First-principles data

r²SCAN predicts that monoclinic Ag₂SiS₃ (space group P2₁/c) has a Frohlich coupling (hole) of 3.2 and a Frohlich coupling (electron) of 1.2.
r²SCAN predicts that monoclinic GaAlO₃ (space group C2/m) has a Frohlich coupling (hole) of 5.0 and a Frohlich coupling (electron) of 1.5.